{"compound": "monoclinic InSb2Se4Cl", "space_group": "C2/m, #12", "method": "an independent-particle absorption spectrum (r2SCAN+rVV10, shifted to HSE06's gap)", "limiting solar efficiency of a film 100 nm thick [%]": 13.1, "birefringence at 589 nm": 0.616, "refractive index at 589 nm": 4.07, "calculated height of the onset of absorption above the band gap [eV]": 0.38}
{"compound": "Na2LiRh3O6", "space_group": "C2/m", "method": "PET-OMAD-S (machine-learned potential)", "bulk modulus [GPa]": 123}
{"compound": "rhombohedral ordered Mg0.5Zn0.5O", "space_group": "R3m, #160", "system": "biaxial ε∥ = +1.5%, (0001) plane", "method": "PBE+D3", "volume [Å³ per atom]": 12.3}
{"compound": "anti-CdI2-type Ta2C", "system": "6 GPa", "method": "PBEsol", "elastic constant C33 [GPa]": 567.3, "elastic constant C44 [GPa]": 148.2, "Poisson's ratio (Hill average)": 0.275, "longitudinal speed of sound in a polycrystal [km/s]": 5.729, "transverse speed of sound in a polycrystal [km/s]": 3.194, "elastic Debye temperature [K]": 446.3}
{"compound": "monoclinic Ra2LaBiO6", "space_group": "C2/m, #12", "method": "HSE06", "calculated band gap [eV]": 3.71}
{"compound": "wurtzite GaN", "lab value": "Debye temperature 600 K (298 K)", "method": "PBEsol", "elastic Debye temperature [K]": 618.9}
{"compound": "Li4AlOsO6", "space_group": "C2", "method": "r2SCAN", "density [g/cm³]": 5.47, "energy above competing phases [meV/atom]": -6, "cohesive energy [eV/atom]": 5.12}
{"compound": "monoclinic CsGaCl4", "space_group": "P2_1/m, #11", "method": "optB86b-vdW", "density [g/cm³]": 3.10, "energy above competing phases [meV/atom]": -66}
{"compound": "cubic Na8SO3", "space_group": "Pm-3m, #221", "method": "PBEsol", "volume [Å³ per atom]": 16.3}
{"compound": "tetragonal SrNiAl2Si", "space_group": "I4mm, #107", "method": "isotropic Eliashberg theory in PBEsol", "superconducting temperature by isotropic Eliashberg theory [K]": 0.0}
{"compound": "orthorhombic La3BS6", "space_group": "Cmc2_1, #36", "method": "r2SCAN", "formation energy [eV per atom]": -1.96}
{"compound": "CsCdAs", "space_group": "P-6m2", "method": "r2SCAN+rVV10", "density [g/cm³]": 5.18, "energy above competing phases [meV/atom]": 42, "cohesive energy [eV/atom]": 2.25}